Calculated properties

compound & space group & method & interband contribution to ε$_2$ at 0.5 eV & interband contribution to ε$_2$ at 0.75 eV & interband contribution to ε$_2$ at 1 eV & interband contribution to ε$_2$ at 1.25 eV & interband contribution to ε$_2$ at 1.5 eV & interband contribution to ε$_2$ at 2 eV \\
\hline
Cu-Zn compound CuZn$_4$ & Cm & r2SCAN & 42 & 46 & 41 & 23 & 24 & 18 \\